Calculated properties

PBEsol+DMFT run on Ti5C2N3 [#71], +3% biaxial strain in the (001) plane, other dimensions held finished: Sommerfeld constant = 10.19 mJ/(mol K²)
r2SCAN+rVV10 run on K2B2Se7 [C2/c] finished: Cv (T = 50 K) = 94 J/(mol K), Cv (T = 100 K) = 164 J/(mol K), Cv (T = 200 K) = 217 J/(mol K), Cv (T = 298 K) = 241 J/(mol K), Cv (T = 600 K) = 264 J/(mol K), Cv (T = 1000 K) = 271 J/(mol K)
r2SCAN+DMFT at 600 K with a fixed double counting run on GaNiTm [#62] (remark: 4f levels left out) finished: smaller of the magnetic-ion shares of the valence and conduction band edge states in DMFT, taken as 0 when no gap exists or a wide band sets it = 0.00 %, electronic heat capacity coefficient by DMFT = 4.11 mJ/(mol K²)
r2SCAN+rVV10 run on La6P3OS2 [#12] finished: energy above hull (E_hull) = 80 meV/atom, E_coh = 5.97 eV atom⁻¹, N(E_F) = 0.35 per eV per atom, Sommerfeld parameter γ from the bare DOS at E_F = 10.0 mJ/(mol K²), density = 5.58 g/cm³
r2SCAN+rVV10 run on Bi4Y3Ca [#13] finished: energy above hull (E_hull) = 31 meV/atom, E_coh = 4.24 eV atom⁻¹, N(E_F) = 0.31 per eV per atom, Sommerfeld parameter γ from the bare DOS at E_F = 5.84 mJ/(mol K²), density = 7.48 g/cm³, ΔE_f with SOC = -1.065 eV atom⁻¹
r²SCAN run on Rh3NiTi4 [#123] finished: energy above hull (E_hull) = 43 meV/atom, E_coh = 5.64 eV atom⁻¹, N(E_F) = 1.17 per eV per atom, Sommerfeld parameter γ from the bare DOS at E_F = 22.00 mJ/(mol K²), density = 8.07 g/cm³
PBEsol+DMFT run on TiFe3Ga2 [P4/mmm] finished: Sommerfeld constant = 38.052 mJ/(mol K²)
PBEsol+DMFT run on Fe3B [#62], -1% biaxial strain in the (010) plane finished: Sommerfeld constant = 40.28 mJ/(mol K²)
PBEsol+DMFT run on NiCa6Sb2 [#189], (10-10) facet, 7.1 Å film finished: Sommerfeld constant = 5.049 mJ/(mol K²)
r²SCAN run on Sr7H12Br2 [#174] finished: Cv (T = 50 K) = 105 J/(mol K), Cv (T = 100 K) = 183 J/(mol K), Cv (T = 200 K) = 248 J/(mol K), Cv (T = 298 K) = 319 J/(mol K), Cv (T = 600 K) = 443 J/(mol K), Cv (T = 1000 K) = 491 J/(mol K)
PBEsol+DMFT run on MoW4C5 [#187] finished: Sommerfeld constant = 3.71 mJ/(mol K²)
r²SCAN run on Al3Sr2Si4 [#64] finished: energy above hull (E_hull) = 156 meV/atom, E_coh = 3.88 eV atom⁻¹, N(E_F) = 0.34 per eV per atom, Sommerfeld parameter γ from the bare DOS at E_F = 7.29 mJ/(mol K²), density = 3.36 g/cm³